Computed values

According to r2SCAN+rVV10, SiAs4Se8 (space group P-1) has a magnetic moment of 0.00 μB per formula unit.
At the DFT (PBEsol) level, hexagonal LaPdAs (space group P63/mmc) shows a total spin moment per formula unit of 0.00 μB.
At the r2SCAN+rVV10 level, CsBrF2 (space group P4/mmm) shows a net moment of 0.00 μB per formula unit.
At the DFT (r2SCAN) level, orthorhombic NaLuTi2O6 (space group Pmn21) shows a net magnetic moment per formula unit of 0.00 μB.
According to optB86b-vdW, rhombohedral SiS2F12 (space group R-3) has a magnetic moment of 0.00 μB per formula unit.
At the DFT (PBE) level, rhombohedral Na3BiO3 (space group R-3) shows a total spin moment per formula unit of 0.00 μB.
According to DFT (PBEsol), B2 CoFe (space group Pm-3m) has a total spin moment of 4.49 μB/formula unit.
According to DFT-LDA, tetragonal Ti3Ge (space group I-4) has a net magnetic moment of 0.00 μB per formula unit.
According to r2SCAN+rVV10, TaNbN2Cl2 (space group P21/m) has a net moment of 0.00 μB/formula unit.
At the RPBE level, lacunar spinel GaNb4S8 shows a total spin moment of 0.00 μB per formula unit.
According to r2SCAN+rVV10, monoclinic CuAsTe2 (space group C2/m) has a net moment of 0.00 μB/formula unit.
At the DFT (r2SCAN) level, monoclinic Th2Rh2Pb (space group C2/c) shows a net magnetic moment per formula unit of 0.00 μB.
At the DFT (r2SCAN) level, GdTe2 (space group Cmcm) shows a magnetic moment per formula unit of 0.00 μB.
At the DFT (r2SCAN) level, monoclinic KGdP2O7 (space group C2) shows a total magnetic moment of 7.00 μB/formula unit.
According to DFT (r2SCAN), rhombohedral MgZr3C2N2 (space group R-3m) has a magnetic moment per formula unit of 0.00 μB.
According to r2SCAN+rVV10, trigonal Sn5Te4 (space group P3m1) has a magnetic moment per formula unit of 0.00 μB.
At the r2SCAN+U level, triclinic Ba2Cu7(AsO4)6 (space group P-1) shows a net magnetic moment of 1.00 μB/formula unit.
According to DFT (r2SCAN), rhombohedral CeInNSe2 (space group R-3m) has a net moment of 0.00 μB/formula unit.
According to r2SCAN+rVV10, orthorhombic FeSe2F2 (space group Cmmm) has a net moment per formula unit of 0.00 μB.
At the DFT (r2SCAN) level, monoclinic Ba2EuNpO6 (space group P21/c) shows a total magnetic moment of 8.0 μB/formula unit.
According to hybrid DFT (HSE06), tetragonal Co2Al3 (space group I4/mmm) (remark: other calculations of this phase find no net moment) has a net moment per formula unit of 1.25 μB.
At the DFT (r2SCAN) level, cubic CsK2As (space group Fm-3m) shows a magnetic moment of 0.00 μB/formula unit.
At the DFT (r2SCAN) level, Pa3Co2 (space group R-3) shows a total magnetic moment of 0.00 μB per formula unit.
According to DFT (r2SCAN), hexagonal Hf2MnFe3 (space group P63/mmc) has a net moment of 7.18 μB per formula unit.
According to r2SCANh, Li2TiV2O6 (space group C2/m) has a net moment of 0.00 μB/formula unit.
At the r2SCAN+rVV10 level, Cs4Sn2Te7 (space group C2/c) shows a total spin moment of 0.00 μB/formula unit.
According to r2SCAN+rVV10, orthorhombic LaCoSn2 (space group Cmcm) has a magnetic moment of 0.00 μB per formula unit.
At the HSEsol level, hexagonal RbCdSb (space group P63/mmc) shows a net moment per formula unit of 0.00 μB.
According to DFT (r2SCAN), tetragonal Ir2InB2 (space group I4/mmm) has a total spin moment of 0.00 μB/formula unit.
At the hybrid DFT (HSE06) level, TiSi15C16 (space group P3m1) shows a net moment of 0.00 μB/formula unit.
According to DFT (r2SCAN), monoclinic NdRh3H6 (space group Cm) (remark: 4f moments left out) has a total magnetic moment of 0.00 μB per formula unit.
At the DFT (PBE) level, gupeiite (Fe3Si) shows a magnetic moment of 5.05 μB per formula unit.